Computed values

Task: estimate the HSE06 result for PdF2-type F2Ni.
Answer: largest sphere-integrated Ni moment magnitude 1.77 Bohr magnetons
Experimentally, F2Ni (tetragonal, P42/mnm) has an ordered moment of 2 μB (for Ni, 23 K).

Task: estimate the r²SCAN result for B4Co6YZr in Pmmm.
Answer: average Bader volume of Y 13.0 Å³, average Bader volume of Zr 12.7 Å³, average Bader volume of Co 11.1 Å³ and average Bader volume of B 8.3 Å³

Q: What does r2SCAN+rVV10 give for C14H14F6N2O6S2 in P-1?
A: The N-site Vzz is 2.12 ×10²¹ V/m², the N quadrupolar asymmetry parameter ηQ is 0.14, the size of the N NMR quadrupolar coupling CQ is 1.05 MHz, the highest N NQR frequency is 0.823 MHz, the S-site Vzz is 2.76 ×10²¹ V/m² and the S quadrupolar asymmetry parameter ηQ is 0.53.

Task: estimate the r2SCAN+rVV10 result for CdCsLaSe3 in Cmcm.
Answer: mass density 5.15 g/cc, signed distance to the hull of all other phases (positive above) -7 meV per atom and E_coh 4.06 eV/atom

Q: What does r2SCAN+rVV10 and r2SCAN give for BrNO3 in P2_12_12_1 (remark: signs depend on the cell's orientation)?
A: The piezoelectric tensor component e14 is 0.00 C/m², the piezoelectric tensor component e25 is 0.01 C/m² and the piezoelectric tensor component e36 is -0.23 C/m².

Q: What does r²SCAN give for GeRhZn in P4/nmm?
A: The avg. Bader charge (Rh) is -0.60 e, the avg. Bader charge (Zn) is 0.22 e and the avg. Bader charge (Ge) is 0.38 e.

Q: What does HSE06 give for Al5CoNb in P4/mmm?
A: The density of states N(E) averaged over approximately EF ± 0.4 eV is 0.383 states/eV per atom.

Q: What does r2SCAN+rVV10 with HSE06 band edges give for monoclinic As2Se3(010) deposited on cubic PbSe(110)?
A: The valence band offset ΔEv (positive if lower in the substrate) is -1.17 eV.

Q: What does r²SCAN give for Ba4B2ON4 in Cmce?
A: The static dielectric constant is 17.

Task: estimate the r²SCAN result for Au2Ca6Ga in Fmmm.
Answer: DOS at the Fermi level 0.53 per eV per atom

Q: What does DD-RSH-CAM give for interstitial Cl in bixbyite In2O3 in Ia-3 (remark: further charges may be stable)?
A: The PL FWHM (300 K, hole capture, initial charge -1) is 0.66 eV.

Task: estimate the HSE06 result for O32Ti13Zn6 in P2/m.
Answer: calculated E_gap 4.2 eV

Task: estimate the r2SCAN+rVV10 result for AuBi4Rh in P4/mmm.
Answer: second-order elastic constant C11 122 GPa, second-order elastic constant C12 80.1 GPa, second-order elastic constant C13 60.9 GPa, second-order elastic constant C33 130 GPa, second-order elastic constant C44 15.0 GPa and second-order elastic constant C66 39.3 GPa

Q: What does r²SCAN give for Al8Ni4Y in I4/mmm?
A: The real part of the dielectric constant at a wavelength of 633 nm is 1.7 and the Im(ε) at 633 nm is 16.

Q: What does r²SCAN give for MnCo2Ge in Fm-3m (at 2.5 GPa)?
A: The unit-cell edge length a is 5.663 Å, the mass density is 8.974 g/cc, the average nearest-neighbor distance ⟨dNN⟩ is 2.452 Å, the shortest center-to-vertex distance in the Ge coordination polyhedron is 2.452 Å, the longest Ge–neighbour distance in the first coordination sphere is 2.452 Å and the volume strain εV is -1.141 %.
When MnCo2Ge (L21, Fm-3m) at ambient pressure is measured, a = 5.743 Å (298 K).

Task: estimate the r2SCAN+rVV10 result for Ag2RaSe4Sn in I222.
Answer: DOS effective mass md* of the conduction band 0.27 m₀, effective DOS Nc (T = 300 K) 3.6e+18 per cm³, energy difference between the first and second conduction bands 1.60 eV, hole effective mass 0.40 m₀, hole density-of-states effective mass 0.41 m₀ and NV (300 K) 6.5e+18 per cm³

Q: What does r²SCAN give for MoSSb2 in C2/m?
A: The real part of the dielectric constant at a wavelength of 633 nm is 14 and the Im(ε) at 633 nm is 16.

Q: What does AM05 give for the (11-20) surface of Cd4ZnSe2Te3 in R3m (6.6 Å film)?
A: The surface IP is 5.4 eV.

Q: What does r²SCAN give for a neutral O vacancy in Bi2IrO6 in Pc (site 2a at 0.15 0.01 0.81, O-rich)?
A: The defect formation enthalpy ΔHf is 0.4 eV.

Q: What does r2SCAN+rVV10 give for NaRbSe in P4/nmm?
A: The second-order elastic constant C11 is 42.8 GPa, the second-order elastic constant C12 is 7.8 GPa, the second-order elastic constant C13 is 17.6 GPa, the second-order elastic constant C33 is 34.5 GPa, the second-order elastic constant C44 is 9.3 GPa and the second-order elastic constant C66 is 15.6 GPa.

Q: What does GGA-PBEsol give for braunite Mn7O12Si (remark: in the listed cell's axes, as a mean over any domains of the calculated Fdd2 structure)?
A: The elastic stiffness coefficient c11 is 252 GPa, the elastic stiffness coefficient c12 is 134 GPa, the elastic stiffness coefficient c13 is 137 GPa, the elastic stiffness coefficient c33 is 297 GPa, the elastic stiffness coefficient c44 is 80.5 GPa and the elastic stiffness coefficient c66 is 62.5 GPa.

Task: estimate the r2SCAN+rVV10 result for Nb5Te8 in C2/m.
Answer: ρ × λ (worst axis) 97.4 ×10⁻¹⁶ Ω m² and degree of transport spin polarisation 1 %

Q: What does r²SCAN give for NbV5Ga6 in P2/m?
A: The avg. Bader charge (Nb) is 0.49 e, the avg. Bader charge (V) is 0.68 e and the avg. Bader charge (Ga) is -0.65 e.

Q: What does r²SCAN give for Ca3Mg2Cu2P4 in P-3m1 (at 300 K)?
A: The phonon thermal conductivity is 5.4 W/m-K, the isotopically pure lattice thermal conductivity is 5.5 W/m-K, the κ_lat (grain size 100 nm) is 3.9 W/m-K, the thermal diffusivity due to phonons is 2.8 mm²/s, the volumetric specific heat at constant volume is 1.91 MJ/(m³ K) and the anharmonic phonon line width in % of frequency (heat-capacity-weighted average) is 1.3.